Formula, Symmetry, System, Method, Remark, Specific surface energy [J/m^2]
RhAuIn4, P4/mmm, "(101) surface, 11.1 Å film", BLYP, doubtful: it includes the strain energy of another functional's geometry, 0.44
(112) Ag2 Ge1 Te4 Tl2 surface, Ibam, -, r²SCAN+rVV10, -, 0.35
(101) Ag1 Fe1 surface, P4/mmm, -, r2SCAN meta-GGA, -, 1.32
(010) K2 Sn1 Te2 surface, Cmc2₁, -, r²SCAN+rVV10, -, 0.24